Within GW (G0W0 from r2SCAN), KLaPdO3 [C2/m] is found to have a calculated electronic band gap of 2.23 eV.

orthorhombic SnCdSe2 [Pmmn] was studied in DFT (LDA), where its calculated electronic band gap equals 0.00 eV.

tetragonal In6AlSb7 [I-4m2] was studied in DFT (LDA), where its calculated electronic band gap equals 0.00 eV.

Within DFT-HSE06, Rb4AgH5 [R-3m] is found to have a calculated electronic band gap of 2.14 eV.

Within DFT-HSE06, orthorhombic NbTaMo4 [Cmmm] (+4.5% shear strain between [100] and [001]) is found to have a calculated electronic band gap of 0.00 eV.

Within DFT-HSE06, CoSc2IrO8 [Cmmm] is found to have a calculated electronic band gap of 0.30 eV.

monoclinic Ta4Te7S [Pm] (+4.5% biaxial strain in the (001) plane) was studied in r2SCAN+D3(BJ), where its calculated electronic band gap equals 0.00 eV.

Within DFT-HSE06, monoclinic Na3La2NdTe6 [C2/m] (remark: 4f levels left out) is found to have a calculated electronic band gap of 1.93 eV.

Within DFT-r2SCAN, orthorhombic CaCoCu4O6 [Pmm2] (remark: doubtful) is found to have a calculated electronic band gap of 0.00 eV.

Cu15Ti2V3S20 [P-42m] was studied in DFT-HSE06, where its calculated electronic band gap equals 0.00 eV.

Within DFT-HSE06, LiAgS4O14 [P-1] is found to have a calculated electronic band gap of 2.33 eV.

Within GW (G0W0 from r2SCAN), SrYAuS3 [P21/m] is found to have a calculated electronic band gap of 1.01 eV.

Within r2SCAN+rVV10, tetragonal Ce2Co3P2N2 [P4/nmm] is found to have a calculated electronic band gap of 0.00 eV.

Within DFT-PBEsol, rhombohedral Au2LiZn4 [R-3m] is found to have a calculated electronic band gap of 0.00 eV.

orthorhombic Nb2InB2 [Cmmm] was studied in DFT-HSE06, where its calculated electronic band gap equals 0.00 eV.

Within DFT-HSE06, monoclinic NaInSn2Br8 [P2/m] is found to have a calculated electronic band gap of 2.14 eV.

K3Ca2TaO6 [C2/m] was studied in DFT-r2SCAN, where its calculated electronic band gap equals 4.56 eV.

tetragonal CdBe4Se5 [I-4m2] was studied in DFT-HSE06, where its calculated electronic band gap equals 3.27 eV.

monoclinic BiInHf2O8 [P2] was studied in DD-r2SCANH with spin-orbit coupling, where its calculated electronic band gap equals 3.70 eV.

Within DFT-HSE06, trigonal NiNb3F18 [P-3c1] is found to have a calculated electronic band gap of 3.37 eV.

Sr6Ca2MnFe7O24 [Cmm2] was studied in r2SCAN+U, where its calculated electronic band gap equals 0.00 eV.

orthorhombic Cd2PtO4 [Pbam] was studied in DFT-PBEsol, where its calculated electronic band gap equals 0.45 eV.

α-GeS was studied in DFT-HSE06, where its calculated electronic band gap equals 1.69 eV. Experimentally, GeS (Pnma) has a band gap of 1.8 eV (300 K).

Within DFT-HSE06, ZnAl2O4 spinel is found to have a calculated electronic band gap of 5.99 eV.

Within r2SCAN+U, Sc2TiVO6 [R3] is found to have a calculated electronic band gap of 1.19 eV.

tetragonal La2AgZn4Ga3 [P-4m2] was studied in DFT-r2SCAN, where its calculated electronic band gap equals 0.00 eV.

Within HSEsol, tetragonal NbIn2 [P4/mmm] is found to have a calculated electronic band gap of 0.00 eV.

Within DD-r2SCANH, 27R-SiC [R3m] (+2% uniaxial strain along [0001]) is found to have a calculated electronic band gap of 3.19 eV. Experiment gives unstrained SiC (phase not stated) a band gap of 3.0 eV (300 K, hexagonal polytype, c = 15.117 A).

Bi2InS4F [C2/m] was studied in DFT-HSE06, where its calculated electronic band gap equals 2.52 eV.

Within MS-PBEl, trigonal CaLaPd2As2 [P-3m1] is found to have a calculated electronic band gap of 0.00 eV.

Within MS-PBEl, orthorhombic AgGa2Al5 [Fmmm] is found to have a calculated electronic band gap of 0.00 eV.

Within DFT-HSE06, tetragonal CaAgReO5 [P4/nmm] is found to have a calculated electronic band gap of 2.65 eV.